DFT results

Within r2SCAN+rVV10 shifted to the HSE06 gap, AgBi3Se5 in C2/m is found to have a computed optical absorption onset relative to Eg of 0.49 eV, a lowest photon energy with direct absorption coefficient α_dir ≥ 10 μm⁻¹ of 1.74 eV, an absorption coefficient at 589 nm from direct transitions of 30 per μm and a maximum theoretical PV efficiency for a 0.5-micrometer-thick absorber (direct absorption only) of 19.1 %. WNiRu in Pmn21 was studied in DFT (r2SCAN), where its net magnetic moment μ equals 0.00 μB per atom. Within r2SCAN+U, RbCuInF6 in Imma is found to have a principal EFG component Vzz at the Rb site of -1.00 ×10²¹ V/m², a quadrupole asymmetry parameter for rubidium of 0.95, an unsigned quadrupole coupling constant (QCC) of Rb of 3.21 MHz, a highest Rb NQR frequency of 1.83 MHz, a principal EFG component Vzz at the Cu site of 28.5 ×10²¹ V/m² and a quadrupole asymmetry parameter for copper of 0.01. Within DFT (r2SCAN), Ba2CuZrN3 in Cmcm (remark: the magnetic order is undecided) is found to have a net magnetic moment μ of 0.02 μB per atom.